DFT results

At the GW (G0W0 from PBE) level, antifluorite Li$_{2}$Te (-1.2% axial strain in the [111] direction) shows a calculated smallest valence-to-conduction band gap at the same k-point of 4.620 eV.
According to r2SCAN+rVV10, a 2D sheet of WSeTe has a calculated smallest valence-to-conduction band gap at the same k-point of 1.604 eV.
According to revPBE, calcite CaCO$_{3}$ in R-3c, rhombohedral has a calculated smallest valence-to-conduction band gap at the same k-point of 5.205 eV.
At the rSCAN level, antifluorite Na$_{2}$Se in Fm-3m, cubic shows a calculated smallest valence-to-conduction band gap at the same k-point of 2.570 eV.
At the GW (G0W0 from LDA) level, diamond cubic Si in Fd-3m shows a calculated smallest valence-to-conduction band gap at the same k-point of 3.193 eV. In experiments on it, the smallest direct gap is 3.4 eV (300 K).
At the DFT-PBEsol level, In$_{2}$GaN$_{3}$ in P-3m1, trigonal shows a calculated smallest valence-to-conduction band gap at the same k-point of 0.630 eV.
At the GW (G0W0 from PBE) level, CsAu$_{3}$Se$_{2}$ in P-3m1, trigonal (under biaxial strain of -0.75% in the (10-10) plane) shows a calculated smallest valence-to-conduction band gap at the same k-point of 2.324 eV.
At the HSE06@PBE level, Sn$_{5}$MgO$_{6}$ in P4mm, tetragonal shows a calculated smallest valence-to-conduction band gap at the same k-point of 1.996 eV.